First-principles data

formula, space group, experiment, functional, result
ScRuSn, P4/nmm, -, r²SCAN, "electrons per atom (filled shells, Sc 3d) 1.7; band centre from the Fermi level (filled shells, Sc 3d) -2.01 eV; electrons per atom (filled shells, Ru 4d) 7.5; band centre from the Fermi level (filled shells, Ru 4d) -2.22 eV; electrons per atom (filled shells, Sn 5s) 1.4; band centre from the Fermi level (filled shells, Sn 5s) -7.79 eV"
Hf2CoB2, Cmmm, -, r²SCAN, interband ε2 (3 eV) 15; interband ε2 (5 eV) 9.6
NbMoC2, P63/mmc, -, PBEsol, density of states within about 0.4 eV of the Fermi level 0.749 states/eV per atom
ZnFeO2, Pmc21, -, r²SCAN+U, volume 12.2 Å³ per atom
C15H15NSe2, P-1, -, r²SCAN+rVV10, field gradient Vzz (N) -9.67 ×10²¹ V/m²; field gradient's asymmetry (N) 0.20; quadrupole coupling size (N) 4.78 MHz; highest NQR line (N) 3.83 MHz
Tl5TaS4Cl2, Amm2, -, r²SCAN, r2SCAN gap without the coupling 2.04 eV
SbOBr, P4/nmm, -, HSE06+D3, lattice constant a 3.775 Å; lattice constant c 8.523 Å; density 5.950 g/cm³; mean distance to the nearest neighbour 2.525 Å
Rh6CuGa5, Cmmm, -, r²SCAN, net magnetic moment 0.00 μB per atom
NbNi4Al5, P4/mmm, -, MS0, density of states within about 0.2 eV of the Fermi level 0.380 states/eV per atom
TiS2, R-3m, "TiS2 (C6, P-3m1): density = 3.27 g/cm³; TiS2 (CdI2 type, P-3m1): cohesive energy = 326.2 kcal/mol", r²SCAN+rVV10, density 2.93 g/cm³; energy above competing phases 27 meV/atom; cohesive energy 5.18 eV/atom
CuHg2AlS4, I-4, -, "AMSET without the carriers' screening of phonons (r²SCAN's bands fitted to HSE06's, with spin-orbit coupling)", mobility of holes at 600 K by AMSET 5 cm²/(V s); peak power factor with holes at 600 K by AMSET 11.9 μW/(cm K²); Seebeck coefficient with 10¹⁹ holes per cm³ at 600 K by AMSET 514 μV/K; peak figure of merit with holes at 600 K for an assumed lattice 0.52; mobility of holes at 600 K by AMSET along the second-best axis 5 cm²/(V s); rate at which polar phonons scatter holes in the pure crystal at 600 K 300.6 per ps
MgAg7Zn2Sb2, Cmmm, -, r²SCAN, resistivity times mean free path along worst axis 18.7 ×10⁻¹⁶ Ω m²